Simulation summary

Q: What does r2SCAN give for LaMoN3 in C2/c, monoclinic?
A: The electron mass 5° off the c-axis is 1.2 m_e, the electron effective mass at 5° from the normal to the bc plane is 3.9 m_e and the electron effective mass m_e* along the b direction is 4.8 m_e.

Q: What does r²SCAN+U give for a (100)-oriented surface of Zn2MnTa2O8 in C2/c, monoclinic (outermost layer Zn, subsurface O)?
A: The direction-averaged surface stress (tensile positive) is -1.9 N/m.